Calculated properties

Within PBEsol+DMFT at 600 K with no U on the anions, CoPO4 (space group Cc) is found to have a photon energy at α = 5 × 10⁴ cm⁻¹ for an insulator in DMFT of 4.2 eV, a DMFT absorption coefficient at 633 nm of 0.0 per μm, a reflectance at a wavelength of 633 nm from dynamical mean-field theory of 5 %, a PM-state gap in the DMFT optical-response calculation of 2.3 eV and a DMFT solar absorptance of an insulating film 200 nm thick of 1 %.